Computed values

crystal	space group	functional	result	measured
antiperovskite Mn3ZnN	-	DFT (r2SCAN)	G-modulus 77 GPa; Young's modulus 193 GPa	-
Sr2Zn3In	No. 8	DFT (r2SCAN)	G-modulus 23 GPa; Young's modulus 57 GPa	-
C10H14ClMnN5O5	No. 2	r²SCAN+rVV10	G-modulus 7.8 GPa; Young's modulus 21.0 GPa; Poisson ratio 0.35; ρ_calc 1.82 g/cm³; bulk modulus of elasticity 20.6 GPa; universal anisotropy index (5G_V/GR + KV/KR − 6) 3.0	-
AgPdO3	No. 65	DFT (r2SCAN)	G-modulus 45.9 GPa; Young's modulus 127 GPa; Poisson ratio 0.38; ρ_calc 7.40 g/cm³; bulk modulus of elasticity 176 GPa; universal anisotropy index (5G_V/GR + KV/KR − 6) 3.3	-
Co2Rh	No. 12	DFT (r2SCAN)	G-modulus 86.0 GPa; Young's modulus 227 GPa; Poisson ratio 0.32; ρ_calc 10.1 g/cm³; bulk modulus of elasticity 207 GPa; universal anisotropy index (5G_V/GR + KV/KR − 6) 1.4	-
Ba2AuIn5	No. 38	DFT (r2SCAN)	G-modulus 15 GPa; Young's modulus 39 GPa	-
Ti3PtN	No. 221	DFT (r2SCAN)	G-modulus 113 GPa; Young's modulus 289 GPa	-
CaIn2Se4	No. 66	r²SCAN+rVV10	G-modulus 18.6 GPa; Young's modulus 47.9 GPa; Poisson ratio 0.29; ρ_calc 5.08 g/cm³; bulk modulus of elasticity 36.1 GPa; universal anisotropy index (5G_V/GR + KV/KR − 6) 1.2	-
KInSb4	No. 5	r²SCAN+rVV10	G-modulus 11 GPa; Young's modulus 27 GPa	-
Hf3Fe2Ir	No. 123	DFT (r2SCAN)	G-modulus 75.1 GPa; Young's modulus 197 GPa; Poisson ratio 0.31; ρ_calc 14.3 g/cm³; bulk modulus of elasticity 175 GPa; universal anisotropy index (5G_V/GR + KV/KR − 6) 0.02	-
MnIn2SeS3	No. 1	r²SCAN+rVV10	G-modulus 16.7 GPa; Young's modulus 43.3 GPa; Poisson ratio 0.30; ρ_calc 4.31 g/cm³; bulk modulus of elasticity 35.2 GPa; universal anisotropy index (5G_V/GR + KV/KR − 6) 1.6	MnIn2SeS3 (spinel, Fd-3m): density 4.79 g/cm³ (X-ray density)
Sr4SiP4	No. 218	r²SCAN+rVV10	G-modulus 34.2 GPa; Young's modulus 84.9 GPa; Poisson ratio 0.24; ρ_calc 3.50 g/cm³; bulk modulus of elasticity 54.6 GPa; universal anisotropy index (5G_V/GR + KV/KR − 6) 0.11	-
LaYGaGe	No. 38	DFT (r2SCAN)	G-modulus 45.6 GPa; Young's modulus 112 GPa; Poisson ratio 0.22; ρ_calc 6.03 g/cm³; bulk modulus of elasticity 67.5 GPa; universal anisotropy index (5G_V/GR + KV/KR − 6) 0.29	-
CaPtZnGa2	No. 44	DFT (r2SCAN)	G-modulus 25.3 GPa; Young's modulus 68.7 GPa; Poisson ratio 0.36; ρ_calc 7.68 g/cm³; bulk modulus of elasticity 79.0 GPa; universal anisotropy index (5G_V/GR + KV/KR − 6) 0.45	-
Mg6MnGa2	No. 8	DFT (r2SCAN)	G-modulus 25.1 GPa; Young's modulus 64.1 GPa; Poisson ratio 0.28; ρ_calc 3.20 g/cm³; bulk modulus of elasticity 47.2 GPa; universal anisotropy index (5G_V/GR + KV/KR − 6) 0.22	-
Sr2Ir2Zn	No. 71	DFT (r2SCAN)	G-modulus 33.9 GPa; Young's modulus 89.2 GPa; Poisson ratio 0.32; ρ_calc 9.12 g/cm³; bulk modulus of elasticity 76.1 GPa; universal anisotropy index (5G_V/GR + KV/KR − 6) 0.58	-
SrTiH5	No. 62	DFT (r2SCAN)	G-modulus 30.1 GPa; Young's modulus 74.6 GPa; Poisson ratio 0.24; ρ_calc 3.13 g/cm³; bulk modulus of elasticity 47.1 GPa; universal anisotropy index (5G_V/GR + KV/KR − 6) 0.21	-
ScRhIr2B	No. 123	DFT (r2SCAN)	G-modulus 122 GPa; Young's modulus 314 GPa; Poisson ratio 0.28; ρ_calc 13 g/cm³; bulk modulus of elasticity 242 GPa; universal anisotropy index (5G_V/GR + KV/KR − 6) 0.53	-
NdCr2B6	No. 71	DFT (r2SCAN)	G-modulus 187 GPa; Young's modulus 429 GPa; Poisson ratio 0.15; ρ_calc 6.07 g/cm³; bulk modulus of elasticity 201 GPa; universal anisotropy index (5G_V/GR + KV/KR − 6) 0.18	-
Co2AlGe	No. 123	DFT (r2SCAN)	G-modulus 96.7 GPa; Young's modulus 249 GPa; Poisson ratio 0.29; ρ_calc 7.83 g/cm³; bulk modulus of elasticity 195 GPa; universal anisotropy index (5G_V/GR + KV/KR − 6) 0.17	-
CaLaNiFeO6	No. 7	DFT (r2SCAN)	G-modulus 82 GPa; Young's modulus 212 GPa	-
Sc6Ge2PTe3	No. 12	DFT (r2SCAN)	G-modulus 50.5 GPa; Young's modulus 124 GPa; Poisson ratio 0.23; ρ_calc 5.01 g/cm³; bulk modulus of elasticity 76.4 GPa; universal anisotropy index (5G_V/GR + KV/KR − 6) 0.36	-
BaCa(HPO4)2	P21/c	DFT (r2SCAN)	G-modulus 32.0 GPa; Young's modulus 82.3 GPa; Poisson ratio 0.29; ρ_calc 3.65 g/cm³; bulk modulus of elasticity 62.6 GPa; universal anisotropy index (5G_V/GR + KV/KR − 6) 0.33	-
Ba3BiO	Pm-3m	r²SCAN+rVV10	G-modulus 24.3 GPa; Young's modulus 61.5 GPa; Poisson ratio 0.26; ρ_calc 6.67 g/cm³; bulk modulus of elasticity 43.5 GPa; universal anisotropy index (5G_V/GR + KV/KR − 6) 0.01	-